DFT results

monoclinic MgPdAu4 [C2/m, no. 12]
functional: RPBE
RPBE adsorption energy of H: 0.096 eV
ΔE_CO* (RPBE): -0.71 eV
relative adsorption energy Ead(H) − Ead(CO) at the RPBE level: 0.81 eV

orthorhombic ZrTa2C2 [Immm, no. 71]
functional: RPBE
RPBE adsorption energy of H: -0.79 eV

cubic Ni2InO4 [Fd-3m, no. 227], (3 1 1)-oriented surface
functional: RPBE
RPBE adsorption energy of H: -1.10 eV

LiCu3 [I4/mmm], (112) surface
functional: RPBE
remark: relaxed again to a volume 9% larger than its try's
RPBE adsorption energy of H: -0.29 eV
ΔE_OH* (RPBE): -1.06 eV
relative adsorption energy Ead(H) − Ead(OH) at the RPBE level: 0.77 eV

A15 Nb3Ga
functional: RPBE
RPBE adsorption energy of H: -0.93 eV

Ir4ZnB3 [Pmmm], (001) surface
functional: RPBE
RPBE adsorption energy of H: -0.08 eV

monoclinic Zr10C9 [C2/c, no. 15]
functional: RPBE
RPBE adsorption energy of H: -0.97 eV

tetragonal FeCo4 [I4/m, no. 87], (3 1 0)-oriented surface
functional: RPBE
RPBE adsorption energy of H: -0.41 eV
RPBE adsorption energy of Cl: -1.27 eV
RPBE adsorption energy of H relative to that of Cl: 0.86 eV